Computed values

Sn (R-3) / WC / volume of the unit cell (hexagonal axes): 737.8 Å³ / number of atoms in the cell: 24
SrZn₂O₃ (strontium zinc oxide) (Immm) / DFT-r2SCAN / volume of the unit cell: 147.7 Å³ / number of formula units Z: 2
CuTaS₂ (copper tantalum sulfide) (R3m) / DFT-r2SCAN / unit-cell volume (hexagonal axes, 12 atoms): 194.6 Å³
W-Co compound W₃Co (Pm3̄n) / DFT-r2SCAN / cell volume V (8 atoms): 117.9 Å³
CaBi₂O₄ (calcium bismuth oxide) (C2/c) / DFT-r2SCAN / volume of the conventional unit cell: 1978 Å³ / number of formula units Z: 16
Hf3NbN4 (Pm-3m) / DFT-r2SCAN / unit cell volume (Z = 1): 90.88 Å³
Ti-Fe-Tl compound TiFe₃Tl₂ (P4/mmm) / DFT-r2SCAN (remark: doubtful) / unit cell volume: 100.2 Å³ / number of formula units Z: 1
LaAgGa (Imm2) / DFT-r2SCAN / unit cell volume (Z = 4): 282.8 Å³
LaBO₃ (Pnma) / DFT-HSE06 / unit cell volume (Z = 4): 247.4 Å³ / volume per atom: 12.37 Å³
D0a NbNi₃ / r2SCANh / unit-cell volume: 95.20 Å³ / number of formula units Z: 2
AlPSiS (P3m1) / MACE-MPA-0+D3(BJ) (machine-learned potential) / volume of the conventional unit cell (Z = 1): 82.62 Å³
GaAlP₂ (gallium aluminum phosphide) (R3m) / DFT-PBEsol / conventional cell volume (hexagonal axes): 243.6 Å³ / number of formula units Z: 3